Sr6AgIn5 (Cmmm) by r²SCAN => density of states at the Fermi level 0.62 per eV per atom